Simulation summary

TiPdGe (space group P-62m); DFT-r2SCAN; volume of the conventional unit cell: 139.9 Å³; number of atoms in the cell: 9; volume per atom: 15.54 Å³
hexagonal Na6CSe (space group P-6m2); DFT-PBEsol; volume of the conventional unit cell (8 atoms): 178.9 Å³
monoclinic Ga2PSb (space group Cm); DFT-r2SCAN; volume of the conventional unit cell: 387.2 Å³; number of formula units Z: 4; volume per atom: 24.20 Å³
trigonal Mo3Zn2O8 (space group P3m1); r²SCAN+U; volume of the conventional unit cell (13 atoms): 144.7 Å³; volume per atom: 11.13 Å³
MgZnO2 (space group P3m1); DFT-PBE; volume of the conventional unit cell: 98.13 Å³; number of atoms in the cell: 8; volume per atom: 12.27 Å³
GdBiTe3 (space group R3m); DFT-r2SCAN; volume of the conventional unit cell (hexagonal axes, 15 atoms): 542.2 Å³; volume per atom: 36.15 Å³
hexagonal SnKSb (space group P6_3mc); DFT-r2SCAN; volume of the conventional unit cell (6 atoms): 221.2 Å³
Sn2GeGa5 (space group P3m1); PET-MAD-S 1.6 (machine-learned potential); volume of the conventional unit cell: 191.2 Å³; number of formula units Z: 1; volume per atom: 23.90 Å³